{"compound": "BiNb9O25", "space_group": "I-4, tetragonal", "method": "DFT (r2SCAN)", "net magnetic moment per formula unit [μB]": 0.00}
{"compound": "Pt2PbTe", "space_group": "Pmmn", "method": "DFT (r2SCAN)", "net magnetic moment per formula unit [μB]": 0.00}
{"compound": "HgVAl4Se8", "space_group": "F-43m, cubic", "method": "DFT-PBEsol", "remark": "another spin order may be lower", "net magnetic moment per formula unit [μB]": 2.98}
{"compound": "Ni5O8", "space_group": "C2/m, monoclinic", "method": "DFT (r2SCAN)", "remark": "not the ground state", "net magnetic moment per formula unit [μB]": 4.00}
{"compound": "KMnTe2", "space_group": "I-4m2, tetragonal", "method": "DFT (LDA)", "net magnetic moment per formula unit [μB]": 4.00}
{"compound": "La5Pt2In4", "space_group": "Pbam, orthorhombic", "method": "DFT (r2SCAN)", "net magnetic moment per formula unit [μB]": 0.36}
{"compound": "K5Nb3O10", "space_group": "R3m", "method": "DFT (r2SCAN)", "net magnetic moment per formula unit [μB]": 0.00}
{"compound": "Cs11La13N2Se18S5", "space_group": "Pm, monoclinic", "method": "DFT (r2SCAN)", "net magnetic moment per formula unit [μB]": 0.00}